Simulation summary

At the r2SCAN+rVV10 level, InCsSe2 [I-42d] shows a cell volume V of 561.1 Å³, a number of atoms in the cell of 16 and a volume per atom of 35.07 Å³.

According to r²SCAN, TiFeCu2S4 [P-4m2] has a unit cell volume (8 atoms) of 149.3 Å³ and a volume per atom of 18.66 Å³.

At the r²SCAN level, ordered Mg0.8Hg0.2S [R3m] shows a unit cell volume (hexagonal axes, 30 atoms) of 700.2 Å³.

At the PBEsol level, ZnMgTe2 [P-4m2] shows a volume of the unit cell of 122.2 Å³ and a number of formula units Z of 1.

At the mBEEF level, AlMo6Ge [Pm-3] shows a volume of the conventional unit cell (8 atoms) of 118.4 Å³.

At the r2SCAN+U level, AlCo3Cu4O8 [P2/m] shows a cell volume (Z = 1) of 157.8 Å³ and a volume per atom of 9.860 Å³.

According to r2SCAN-L, ZnAuAgSiSe4 [I-4] has a volume of the conventional unit cell (Z = 2) of 389.5 Å³ and a volume per atom of 24.34 Å³.

According to PET-OMat-S (machine-learned potential), PbZrO3 (lead zirconium oxide) [I4/mcm] has a unit cell volume (20 atoms) of 288.6 Å³ and a volume per atom of 14.43 Å³.

According to r²SCAN, Hf3Ba5Sb2O15 [R3m] has a unit cell volume (hexagonal axes, Z = 3) of 1118 Å³.

At the r2SCAN+rVV10 level, FeMnCs2Cl6 [Amm2] shows a unit cell volume of 1047 Å³, a number of formula units Z of 4 and a volume per atom of 26.17 Å³.

At the SevenNet-l3i5+D3(BJ) (machine-learned potential) level, C7H3F2Bi [P2_1/m] shows a cell volume V of 320.3 Å³, a number of atoms in the cell of 26 and a volume per atom of 12.32 Å³.

According to r²SCAN, MnRbAs [P4/nmm] has a unit cell volume (Z = 2) of 161.0 Å³.

At the r2SCAN+rVV10 level, AlAgNiZr [P-3m1] shows a volume of the unit cell (8 atoms) of 130.8 Å³ and a volume per atom of 16.36 Å³.

According to vdW-DF3-opt2, Pt3Li2B [P4_332] has a unit-cell volume (24 atoms) of 314.2 Å³.

According to HISS, SnSbAsO6 [P312] has a cell volume V of 118.6 Å³ and a number of atoms in the cell of 9.

According to HSE06, La3GeSeS [C2] has a unit cell volume of 338.3 Å³ and a number of atoms in the cell of 12.

According to PBEsol, B5PBi2Sb2 [I-4m2] has a unit-cell volume (Z = 2) of 347.4 Å³.

According to r2SCAN+rVV10, CsSb4O6Cl [P6/mmm] has a conventional cell volume of 271.6 Å³ and a number of atoms in the cell of 12.

At the r²SCAN level, Sn2Ge2C3 [R3m] shows a cell volume (hexagonal axes, Z = 6) of 697.5 Å³.

At the r2SCAN+rVV10 level, WO3 [P-62m] shows a cell volume (Z = 3) of 179.5 Å³.

At the r²SCAN level, NiSc2CaC4 [Immm] shows a unit-cell volume (16 atoms) of 192.6 Å³ and a volume per atom of 12.04 Å³.

At the HSE06 level, SrSnWO6 [P312] shows a volume of the conventional unit cell of 131.2 Å³ and a number of formula units Z of 1.

At the r²SCAN level, Cs2U3Po2O14 [P-1] shows a volume of the conventional unit cell (21 atoms) of 401.3 Å³.

According to r2SCAN+rVV10, Bi3CuTi3Li2 [P6_3/mcm] has a volume of the conventional unit cell (Z = 2) of 344.0 Å³.